Simulation summary

Calculations on V5SiB2 [I4/mcm] with r²SCAN yield an electron-phonon coupling parameter λ_ep of 0.21, a percentage of the electron-phonon coupling constant λ from the three lowest branches of 7 %, a T_c of 0.00 K, an anisotropic superconducting transition temperature of 0.00 K, a Sommerfeld constant γ including the electron-phonon factor (1 + λ) of 9.4 mJ/(K² mol of formula units) and a DOS at E_F summed over both spin channels of 0.41 per eV per atom.